Within r²SCAN, CuPS$_{3}$ (No. 136) is found to have a strongest infrared line of 472 cm-1, a strongest infrared line's intensity of 932 km/mol, a total infrared intensity of 1890 km/mol and a highest polar longitudinal frequency of 591 cm-1.

herderite (CaBe(PO$_{4}$)F) was studied in r²SCAN, where its strongest infrared line equals 1111 cm-1, its strongest infrared line's intensity equals 614 km/mol, its total infrared intensity equals 5287 km/mol and its highest polar longitudinal frequency equals 1190 cm-1.

Within r2SCAN+U and HSE06, Sr2CoO2Cl2 (I4/mmm) is found to have a strongest infrared line of 291 cm-1, a strongest infrared line's intensity of 1314 km/mol, a total infrared intensity of 2950 km/mol and a highest polar longitudinal frequency of 567 cm-1.

C12H20 (P-1) was studied in r2SCAN+rVV10 and r2SCAN, where its strongest infrared line equals 3036 cm-1, its strongest infrared line's intensity equals 229 km/mol, its total infrared intensity equals 1740 km/mol and its highest polar longitudinal frequency equals 3114 cm-1.

SrRuO3 (P21/m) was studied in r2SCAN and HSE06, where its strongest infrared line equals 430 cm-1, its strongest infrared line's intensity equals 1270 km/mol, its total infrared intensity equals 3597 km/mol and its highest polar longitudinal frequency equals 842 cm-1.

Within r2SCAN+rVV10 and r2SCAN, the gallium selenide GaSe$_{2}$ (No. 2) is found to have a strongest infrared line of 187 cm-1, a strongest infrared line's intensity of 184 km/mol, a total infrared intensity of 461 km/mol and a highest polar longitudinal frequency of 308 cm-1.

Within r2SCAN+U and HSE06, NaLiNi(PO$_{4}$)F (No. 14) is found to have a strongest infrared line of 999 cm-1, a strongest infrared line's intensity of 699 km/mol, a total infrared intensity of 4389 km/mol and a highest polar longitudinal frequency of 1167 cm-1.

Within r²SCAN, the barium silver indium fluoride BaAgInF$_{6}$ (No. 149) is found to have a strongest infrared line of 433 cm-1, a strongest infrared line's intensity of 513 km/mol, a total infrared intensity of 1817 km/mol and a highest polar longitudinal frequency of 484 cm-1.

Rh2(SO4)3 (R-3) was studied in r²SCAN, where its strongest infrared line equals 1038 cm-1, its strongest infrared line's intensity equals 6774 km/mol, its total infrared intensity equals 17686 km/mol and its highest polar longitudinal frequency equals 1248 cm-1.

Within r2SCAN+rVV10 and r2SCAN, Ag2HgSI2 (Cmc21) is found to have a strongest infrared line of 345 cm-1, a strongest infrared line's intensity of 137 km/mol, a total infrared intensity of 423 km/mol and a highest polar longitudinal frequency of 355 cm-1.

SbP$_{3}$O$_{9}$ (No. 20) was studied in r²SCAN, where its strongest infrared line equals 1090 cm-1, its strongest infrared line's intensity equals 2145 km/mol, its total infrared intensity equals 12056 km/mol and its highest polar longitudinal frequency equals 1362 cm-1.

La3NSe3 (Pnma) was studied in r2SCAN+rVV10 and r2SCAN, where its strongest infrared line equals 308 cm-1, its strongest infrared line's intensity equals 1218 km/mol, its total infrared intensity equals 5107 km/mol and its highest polar longitudinal frequency equals 497 cm-1.

Cs2TlFeF6 (Fm-3m) was studied in r2SCAN+U and HSE06, where its strongest infrared line equals 422 cm-1, its strongest infrared line's intensity equals 2253 km/mol, its total infrared intensity equals 2992 km/mol and its highest polar longitudinal frequency equals 510 cm-1.

SrMgGe2O6 (C2/c) was studied in r²SCAN, where its strongest infrared line equals 777 cm-1, its strongest infrared line's intensity equals 847 km/mol, its total infrared intensity equals 5735 km/mol and its highest polar longitudinal frequency equals 871 cm-1.

the rubidium iron telluride RbFe$_{2}$Te$_{3}$ (No. 63) was studied in r2SCAN+rVV10 and PBEsol+U, where its strongest infrared line equals 205 cm-1, its strongest infrared line's intensity equals 292 km/mol, its total infrared intensity equals 521 km/mol and its highest polar longitudinal frequency equals 255 cm-1.

Within r²SCAN, Y3AsS6 (Cmc21) is found to have a strongest infrared line of 202 cm-1, a strongest infrared line's intensity of 638 km/mol, a total infrared intensity of 4974 km/mol and a highest polar longitudinal frequency of 375 cm-1.